DFT results

Formula & Symmetry & Functional & R(450 nm) [%] & R(550 nm) [%] & R(633 nm) [%] & R(650 nm) [%] \\
\hline
Sr$_3$Au$_3$Zn$_2$ & Cmcm, orthorhombic & DFT-r2SCAN & 58 & 62 & 62 & 62 \\
CaNi$_2$Al & P6$_3$/mmc, hexagonal & DFT-r2SCAN & 52 & 49 & 52 & 54 \\
YTi$_2$Pt$_2$ & I4/mmm, tetragonal & DFT-r2SCAN & 44 & 50 & 50 & 49 \\
Zr3NbRu2 & P4/mmm & DFT-r2SCAN & 52 & 55 & 60 & 60 \\
Ti$_6$Sb$_2$N & P$\bar{3}$m1, trigonal & DFT-r2SCAN & 46 & 50 & 55 & 56 \\
Y$_3$Ni$_2$Cu$_9$ & Immm, orthorhombic & DFT-r2SCAN & 55 & 58 & 64 & 64 \\
Mg$_4$AgIn$_5$ & P4/mmm, tetragonal & DFT-r2SCAN & 82 & 85 & 81 & 80 \\
La4SbAs2S & Imma & r2SCAN+rVV10 & 32 & 31 & 32 & 32 \\
SmTl & Pm-3m & DFT-r2SCAN & 61 & 63 & 63 & 62 \\
HoPt$_2$ & Fd$\bar{3}$m, cubic & DFT-r2SCAN & 64 & 62 & 51 & 49 \\
Sr$_6$Sn$_2$Ge & P$\bar{6}$2m, hexagonal & DFT-r2SCAN & 38 & 53 & 52 & 53 \\
PdAu$_6$In & Amm2, orthorhombic & DFT-r2SCAN & 53 & 64 & 70 & 72 \\
Mg$_3$Cu$_2$Zn$_7$ & R$\bar{3}$m, rhombohedral & DFT-r2SCAN & 74 & 72 & 77 & 77 \\
W$_2$RhIr$_2$B$_5$ & Imm2, orthorhombic & DFT-r2SCAN & 52 & 51 & 53 & 54 \\
La$_4$PTe$_3$ & R$\bar{3}$m, rhombohedral & r2SCAN+rVV10 & 23 & 17 & 13 & 13 \\
Y$_3$Ge$_5$ & P$\bar{6}$2c, hexagonal & DFT-r2SCAN & 52 & 59 & 56 & 56 \\
YScAu & Pnma, orthorhombic & DFT-r2SCAN & 46 & 45 & 52 & 52 \\
Mg$_5$Ga$_3$ & Fmmm, orthorhombic & DFT-r2SCAN & 82 & 80 & 77 & 78 \\
La$_6$RhPt$_5$ & C2/m, monoclinic & DFT-r2SCAN & 39 & 53 & 69 & 68 \\
hcp indium & - & DFT-r2SCAN & 93 & 93 & 93 & 93 \\
Hf$_3$Rh$_2$Si$_3$ & Cmcm, orthorhombic & DFT-r2SCAN & 47 & 46 & 49 & 49 \\
Hf$_6$TaIn$_5$ & Cmmm, orthorhombic & DFT-r2SCAN & 51 & 51 & 51 & 51 \\
MgZr$_3$N$_4$ & I4/mmm, tetragonal & DFT-r2SCAN & 16 & 58 & 72 & 73 \\
BaCaIn2Sn2 & P-3m1 & DFT-r2SCAN & 46 & 42 & 41 & 40 \\